Calculated properties

- o-DyMnO3: r²SCAN+U C11 237 GPa, C12 156 GPa, C13 111 GPa, C22 299 GPa, C23 129 GPa, C33 276 GPa